First-principles data

crystal  symmetry  functional  result
Y-Mg-Ir-Zn compound Y3Mg3IrZn2  P-62m  r²SCAN  bare Drude plasma energy 3.62 eV; minimum principal-axis bare plasma energy ħω_p,min 3.06 eV; lowest bulk plasmon energy 12.43 eV; −ε1/ε2 at 633 nm 0.43; solar energy absorption of an opaque layer 38 %; luminous transmittance of a 10 nm thick film 35 %
Ga-Al-Sn compound Ga2Al2Sn  P4/mbm  r²SCAN  bare Drude plasma energy 9.28 eV; minimum principal-axis bare plasma energy ħω_p,min 8.35 eV; lowest bulk plasmon energy 14.29 eV; −ε1/ε2 at 633 nm 2.8; solar energy absorption of an opaque layer 9 %; luminous transmittance of a 10 nm thick film 9 %
Sr-Mg-Ir compound Sr2Mg3Ir2  C2/m  r²SCAN  bare Drude plasma energy 3.32 eV; minimum principal-axis bare plasma energy ħω_p,min 2.87 eV; lowest bulk plasmon energy 6.86 eV; −ε1/ε2 at 633 nm 0.37; solar energy absorption of an opaque layer 42 %; luminous transmittance of a 10 nm thick film 35 %
Sc2ZrS3 (scandium zirconium sulfide)  P6_3/mmc  r²SCAN  bare Drude plasma energy 2.68 eV; minimum principal-axis bare plasma energy ħω_p,min 1.92 eV; lowest bulk plasmon energy 19.89 eV; −ε1/ε2 at 633 nm 0.89; solar energy absorption of an opaque layer 37 %; luminous transmittance of a 10 nm thick film 46 %
ScHfN (scandium hafnium nitride)  P3m1  r²SCAN  bare Drude plasma energy 3.26 eV; minimum principal-axis bare plasma energy ħω_p,min 2.37 eV; lowest bulk plasmon energy 14.11 eV; solar energy absorption of an opaque layer 54 %; luminous transmittance of a 10 nm thick film 39 %; hyperbolic spectral bandwidth Δ(ħω) 0.00 eV
double perovskite Ba2MnReO6  -  r2SCAN+U  bare Drude plasma energy 1.76 eV; lowest bulk plasmon energy 0.95 eV; width Δ(ħω) of the transparency band above the plasmon 2.27 eV; solar energy absorption of an opaque layer 80 %; luminous transmittance of a 10 nm thick film 92 %; average imaginary part of the interband relative permittivity (800–2500 nm) 0.21
Ti-Ni-Ga-Al compound Ti2Ni4GaAl  P4/mmm  r²SCAN  bare Drude plasma energy 4.09 eV; lowest bulk plasmon energy 16.12 eV; solar energy absorption of an opaque layer 48 %; luminous transmittance of a 10 nm thick film 21 %; hyperbolic spectral bandwidth Δ(ħω) 0.00 eV; average imaginary part of the interband relative permittivity (800–2500 nm) 25
HfZr2Ge2  P4/mbm  r²SCAN  bare Drude plasma energy 3.24 eV; minimum principal-axis bare plasma energy ħω_p,min 3.04 eV; lowest bulk plasmon energy 18.05 eV; solar energy absorption of an opaque layer 49 %; luminous transmittance of a 10 nm thick film 26 %; hyperbolic spectral bandwidth Δ(ħω) 0.00 eV
La-Pt-Ga compound LaPt2Ga  P6_3/mmc  r²SCAN  bare Drude plasma energy 4.96 eV; minimum principal-axis bare plasma energy ħω_p,min 4.26 eV; lowest bulk plasmon energy 12.29 eV; −ε1/ε2 at 633 nm 0.30; solar energy absorption of an opaque layer 40 %; luminous transmittance of a 10 nm thick film 39 %
CrFe3B2 (chromium iron boride)  Fmm2  r²SCAN  bare Drude plasma energy 3.14 eV; minimum principal-axis bare plasma energy ħω_p,min 2.66 eV; lowest bulk plasmon energy 10.94 eV; solar energy absorption of an opaque layer 41 %; luminous transmittance of a 10 nm thick film 15 %; hyperbolic spectral bandwidth Δ(ħω) 0.00 eV
TaVRh2  P4/mmm  r²SCAN  bare Drude plasma energy 4.78 eV; lowest bulk plasmon energy 10.01 eV; solar energy absorption of an opaque layer 39 %; luminous transmittance of a 10 nm thick film 16 %; average imaginary part of the interband relative permittivity (800–2500 nm) 42
Y-Pd-Zn compound Y6Pd2Zn  Immm  r²SCAN  bare Drude plasma energy 1.68 eV; minimum principal-axis bare plasma energy ħω_p,min 1.40 eV; lowest bulk plasmon energy 11.87 eV; −ε1/ε2 at 633 nm 0.19; solar energy absorption of an opaque layer 42 %; luminous transmittance of a 10 nm thick film 27 %
Y-Ru-Ga compound Y4Ru3Ga  P4/mmm  r²SCAN  bare Drude plasma energy 4.95 eV; minimum principal-axis bare plasma energy ħω_p,min 4.81 eV; lowest bulk plasmon energy 11.63 eV; −ε1/ε2 at 633 nm 0.22; solar energy absorption of an opaque layer 42 %; luminous transmittance of a 10 nm thick film 33 %
Ag-Zn compound Ag5Zn3  Cmmm  r²SCAN  bare Drude plasma energy 8.55 eV; minimum principal-axis bare plasma energy ħω_p,min 7.78 eV; −ε1/ε2 at 633 nm 2.8; solar energy absorption of an opaque layer 15 %; luminous transmittance of a 10 nm thick film 39 %; hyperbolic spectral bandwidth Δ(ħω) 0.00 eV
Mg-Ga compound Mg7Ga3  C2/m  r²SCAN  bare Drude plasma energy 6.13 eV; minimum principal-axis bare plasma energy ħω_p,min 5.85 eV; lowest bulk plasmon energy 12.43 eV; −ε1/ε2 at 633 nm 0.93; solar energy absorption of an opaque layer 20 %; luminous transmittance of a 10 nm thick film 13 %
Mg2Rh5InB2 (magnesium rhodium indium boride)  P4/mbm  r²SCAN  bare Drude plasma energy 4.05 eV; minimum principal-axis bare plasma energy ħω_p,min 3.20 eV; lowest bulk plasmon energy 16.38 eV; solar energy absorption of an opaque layer 44 %; luminous transmittance of a 10 nm thick film 27 %; hyperbolic spectral bandwidth Δ(ħω) 0.00 eV